crystal  space group  system  functional  remark  result
ordered K0.5Na0.5Nd2Co2Si2  P4mm  -  r²SCAN+rVV10  -  Wulff-averaged surface energy 0.63 J/m^2; Wulff area ratio A_{hkl}/A_total for the dominant form 63 %; flatness of the equilibrium crystal habit 3.51; elongation of the equilibrium crystal shape 1; sphericity of the Wulff shape 0.71; energy of formation of a 5 nm nanocrystal -0.375 eV atom⁻¹
BaP2  P21/c  -  r²SCAN+rVV10  -  first moment of the normalized barium partial phonon density of states 80 1/cm; first moment of the normalized phosphorus partial phonon density of states 241 1/cm
BSi2P  I-42d  -  PET-MAD-S 1.6+D3(BJ) (machine-learned potential)  -  atomic volume 14.9 Å3/atom
RhV2Zr2  I4/mmm  -  DFT-r2SCAN  -  maximum ρλ over the transport axes 27.8 ×10⁻¹⁶ Ω m²
PtP2O6  Pmna  missing oxygen atom, site multiplicity 8, Wyckoff letter i, coordinates 0.11, 0.26, 0.83  r²SCAN with HSE06 band edges  further charges may be stable  number of unpaired spins in charge state 0 0.00; number of unpaired spins in charge state -1 1; number of unpaired spins in charge state -2 0.00
GaBeCuSe3  Cm  antisite copper on the gallium sublattice, growth conditions most conducive to defect formation  r²SCAN with HSE06 band edges  further charges may be stable  defect formation energy of the -1 charge state for EF at the valence band edge 0.54 eV; defect formation energy of the -2 charge state for EF at the valence band edge 1.65 eV
CuCoO4  I41md  external pressure of 8 GPa  DFT-PBEsol  -  atomic volume 8.7 Å3/atom
NiTeSe2  P21  -  r²SCAN+rVV10  -  average Bader charge of Ni 0.32 e; average Bader charge of Te 0.54 e; average Bader charge of Se -0.43 e
AsSe2  C2/m  -  HSE06 with spin–orbit coupling  -  intrinsic Seebeck coefficient at 600 K -183 μV/K; intrinsic Seebeck coefficient at 900 K -82 μV/K
Na5SiAs3  P21/c  -  DFT-r2SCAN  -  elastic constant C44 17.4 GPa; elastic constant C55 17.1 GPa; elastic constant C66 21.7 GPa; elastic constant C15 -2.4 GPa; elastic constant C25 0.9 GPa; elastic constant C35 7.8 GPa
Mn2Na3Cl8  C2/m  -  DFT-HSE06  -  calculated Eg (one spin channel) 5.23 eV
YMg5  Cmmm  under +3.6% shear between [001] and [100]  DFT-r2SCAN  -  lowest zone-centre optic mode frequency (negative when imaginary) 137.5 1/cm